compound & symmetry & functional & remark & result \\
\hline
Nb(BF4)F4 & Pmmn & r2SCAN & - & total magnetic moment per formula unit 0.00 μB \\
KRuOCl$_{4}$ & C2/m & OFR2 & another spin order may be lower & magnetic moment 0.99 μB per formula unit \\
NaMn2CuP2 & P4/nmm & r2SCAN & - & magnetic moment 0.00 μB per formula unit \\
BeF$_{2}$ & I-43m & r²SCAN+rVV10 & - & total magnetization per formula unit 0.00 μ_B \\
SrZnO$_{2}$ & Cmcm & r2SCAN & - & total magnetic moment 0.00 μB/formula unit \\
TiGeTe$_{4}$ & Cmc2$_{1}$ & r²SCAN+D4 & - & total spin moment 0.00 μB per formula unit \\
Sr$_{3}$Nb$_{2}$O$_{8}$ & R-3m & r²SCAN+rVV10 & - & total spin moment 0.00 μB per formula unit \\
CeAuGe & P6$_{3}$mc & HSE06 & other calculations of this phase find no net moment & magnetic moment per formula unit 1.02 μB \\
RuCo$_{2}$Ni & P-6m2 & r2SCAN & another spin order may be lower & total magnetization per formula unit 4.21 μ_B \\
Eu3Cu2Be2P4 & P-3m1 & r2SCAN & - & net magnetic moment 21.04 μB/formula unit \\
BaCu$_{3}$O$_{4}$ & Cmmm & HSE06 & doubtful; other calculations of this phase find no net moment & total magnetic moment per formula unit 1.00 μB \\
RbTlNi$_{3}$S$_{4}$ & Fmm2 & r²SCAN+rVV10 & - & net magnetic moment 0.00 μB per formula unit \\
NaInSnO4 & Pnma & r²SCAN+rVV10 & - & total spin moment 0.00 μB per formula unit \\
FeCoPtNi & P4mm & PBEsol & another spin order may be lower & net moment 5.63 μB/formula unit \\
spinel MgV$_{2}$O$_{4}$ & Fd-3m & PBE & not the ground state & total magnetic moment 3.98 μB per formula unit \\
Ag$_{2}$ZrTe$_{3}$ & C2/m & r2SCAN & - & net magnetic moment 0.00 μB/formula unit \\
SrNi$_{2}$C$_{2}$ & I4/mmm & r2SCAN & - & net magnetic moment 0.00 μB per formula unit \\
eta-carbide Mo$_{6}$Fe$_{6}$C & - & r2SCAN & - & total magnetic moment 13.74 μB/formula unit \\
TiMnFeCo & F-43m & OFR2 & doubtful & total magnetization per formula unit 4.20 μ_B \\
NiSc$_{2}$O$_{4}$ & P-1 & r²SCAN+U & the magnetic order is undecided & total magnetic moment 2.00 μB/formula unit \\
Hg$_{3}$O & P3$_{1}$21 & r²SCAN+D4 & - & magnetic moment 0.00 μB/formula unit \\
PdCo & R-3m & vdW-DF-cx & not the ground state & total magnetization per formula unit 0.00 μ_B \\
Fe2Ti3V(PO4)6 & P1 & r²SCAN+U & - & magnetic moment per formula unit 5.00 μB \\
Co5Cu2 & R-3m & LDA & another spin order may be lower & total magnetic moment 7.69 μB per formula unit \\
CoAl & R-3m & LDA & another spin order may be lower & magnetic moment per formula unit 1.22 μB \\
CaV2O6 & C2/m & r²SCAN+rVV10 & - & total magnetic moment 0.00 μB per formula unit \\
LiPdTe & F-43m & r²SCAN+rVV10 & - & total magnetic moment 0.00 μB per formula unit \\
HfV$_{3}$O$_{8}$ & Pm & PBE0 & another spin order may be lower & net moment 3.0 μB/formula unit \\
wadsleyite-type Co$_{2}$SiO$_{4}$ & - & r²SCAN+U & - & magnetic moment 0.00 μB per formula unit \\
CoF$_{3}$ & P2$_{1}$/c & r²SCAN+U & - & total magnetic moment 0.00 μB per formula unit \\
RuP$_{4}$H$_{4}$ & C222$_{1}$ & r2SCAN & - & net magnetic moment 0.00 μB per formula unit \\
ZrFe$_{4}$Au & F-43m & PBEsol & - & total magnetic moment 7.49 μB per formula unit \\